Calculated properties

At the r²SCAN level, Os₂Si₃ (osmium sesquisilicide) (space group P-4c2) shows a magnetic moment per formula unit of 0.00 μB. At the AM05 level, tetragonal diiron boride (space group I4/mcm) shows a magnetic moment per formula unit of 3.17 μB. According to r²SCAN, Si₄O₇S₂ (space group C2/c) has a magnetic moment per formula unit of 0.00 μB. According to SCAN, cubic RbFeF₃ (remark: not the ground state) has a magnetic moment per formula unit of 0.00 μB. At the r²SCAN+rVV10 level, RbZr₈Cl₈ (space group R-3m) shows a magnetic moment per formula unit of 0.00 μB. According to GGA-PBEsol, Ba₂N (dibarium nitride) (space group R-3m) has a magnetic moment per formula unit of 0.00 μB. According to optB86b-vdW, AgBiTe₂ (silver bismuth telluride) (space group R-3m) has a magnetic moment per formula unit of 0.00 μB. According to HSE, RuRh₂In (space group Fm-3m) (remark: another spin order may be lower) has a magnetic moment per formula unit of 4.91 μB. At the r²SCAN+rVV10 level, cubic barium titanium oxide (space group Pm-3m) shows a magnetic moment per formula unit of 0.00 μB. According to LDA+U, H₄MnSOCl₂ (space group C2) (remark: another spin order may be lower) has a magnetic moment per formula unit of 5.00 μB. According to r²SCAN, V₂Sb (space group I4/mmm) has a magnetic moment per formula unit of 0.00 μB. According to SCAN, VNbO₄ (space group Cmm2) (remark: other calculations of this phase find no net moment) has a magnetic moment per formula unit of 2.00 μB. At the r²SCAN+U level, ScMoO2 (space group C2/c) shows a magnetic moment per formula unit of 0.00 μB. According to r²SCAN, Ti₃V₂Fe₁₀Sn₂Ge₂Sb (space group I4/mmm) (remark: the magnetic order is undecided) has a magnetic moment per formula unit of 0.00 μB. According to SCAN, Sr2FeTaO6 (space group Fm-3m) (remark: other calculations of this phase find no net moment) has a magnetic moment per formula unit of 5.0 μB. According to r²SCAN, Rb₃Na₂Gd₅O₁₀ (space group P-1) (remark: the magnetic order is undecided) has a magnetic moment per formula unit of 7.0 μB. According to r²SCAN+rVV10, PtSnSe (space group Pca2₁) has a magnetic moment per formula unit of 0.00 μB. According to revPBE+D3, Ca₄GdO(BO₃)₃ (gadolinium calcium oxoborate) (space group Cm) (remark: in its own antiferromagnetic order) has a magnetic moment per formula unit of 0.00 μB. According to r²SCAN+rVV10, Ni₂Mn₃V₃O₁₂ (space group R3) has a magnetic moment per formula unit of 12.0 μB. At the r²SCAN level, beta-beryllia shows a magnetic moment per formula unit of 0.00 μB. According to r²SCAN, CaCuSn (space group Imm2) has a magnetic moment per formula unit of 0.00 μB. According to GGA-PBEsol, PtNiCo₂ (space group P4mm) (remark: another spin order may be lower) has a magnetic moment per formula unit of 4.51 μB. According to r²SCAN, LaCuSe₂ (space group P2₁/c) has a magnetic moment per formula unit of 0.00 μB. At the r²SCAN level, Heusler MnNi2Sn (space group Fm-3m) shows a magnetic moment per formula unit of 4.46 μB. According to r²SCAN, YIrGe2 (space group Immm) has a magnetic moment per formula unit of 0.00 μB. At the r²SCAN level, VCr₃ (space group P4/mmm) shows a magnetic moment per formula unit of 0.53 μB. According to r²SCANh, half-Heusler TiRhSb (space group F-43m) has a magnetic moment per formula unit of 0.00 μB. At the HSE level, LiGaO2 (space group I-42d) shows a magnetic moment per formula unit of 0.00 μB. At the r²SCAN+rVV10 level, CsSc(SO₄)₂ (space group P-3) shows a magnetic moment per formula unit of 0.00 μB. According to r²SCAN, Sm₃Ru₄Ge₁₃ (space group P-4m2) (remark: 4f moments left out) has a magnetic moment per formula unit of 0.00 μB. According to r²SCAN, CuZnAuSiTe₄ (space group I-4) has a magnetic moment per formula unit of 0.00 μB. At the r²SCAN level, CaY₅Be₄P₈ON₂₁ (space group Cm) shows a magnetic moment per formula unit of 0.00 μB.